When In2CsFrS4 (#5) is calculated with TASK, the m_h* (harmonic average over directions) is 1.795 m₀. When In2Ag2Ba (#62) is calculated with r²SCAN, the electric field gradient V_zz at Ba is -1.96 ×10²¹ V/m², the EFG asymmetry parameter η at the Ba site is 0.33, the abs(C_Q) for Ba is 11.2 MHz and the max. NQR freq. (Ba) is 5.69 MHz. We ran r2SCAN+rVV10 on In3AgSe5 (#1) and found that its average atomic basin volume of silver from Bader analysis is 23.7 Å3, its average atomic basin volume of indium from Bader analysis is 21.0 Å3 and its average atomic basin volume of selenium from Bader analysis is 32.9 Å3. When TaBaF7 (#11) is calculated with HSE06, the calculated minimum direct band gap is 8.04 eV, the calculated band gap including spin-orbit coupling is 7.94 eV and the calculated smallest direct gap including spin–orbit coupling (SOC) is 8.01 eV. We ran r2SCAN with hybrid band edges on the amorphous Al0.9Nd0.1O0.91N0.39/gallium nitride heterojunction (remark: a learned potential made the glass; this method failed a lab check: barrier for electrons; 4f levels left out) and found that its ΔE_c (Al0.9Nd0.1O0.91N0.39 relative to GaN) is 1.85 eV. We ran GGA-PBEsol on Sn4Cu2Ni (#12) and found that its lattice parameter along the a axis is 7.252 Å, its unit-cell parameter b is 4.184 Å, its unit-cell edge length c is 9.151 Å, its theoretical density is 8.192 g/cm³, its average nearest-neighbor distance ⟨d_NN⟩ is 2.566 Å and its average distance from Sn to its 6 nearest neighbors is 2.758 Å. When CuRb4CsSb2 (#166) is calculated with r2SCAN+rVV10, the abs(C_Q) for Cu is 43.6 MHz, the max. NQR freq. (Cu) is 21.8 MHz, the electric field gradient V_zz at Sb is 0.58 ×10²¹ V/m², the EFG asymmetry parameter η at the Sb site is 0.00, the abs(C_Q) for Sb is 7.68 MHz and the max. NQR freq. (Sb) is 2.30 MHz. We ran r²SCAN on MgV2Pd8 (C2/m) and found that its electric field gradient V_zz at Mg is -0.51 ×10²¹ V/m², its EFG asymmetry parameter η at the Mg site is 0.43, its abs(C_Q) for Mg is 2.47 MHz, its max. NQR freq. (Mg) is 0.716 MHz, its electric field gradient V_zz at V is 1.48 ×10²¹ V/m² and its EFG asymmetry parameter η at the V site is 0.31.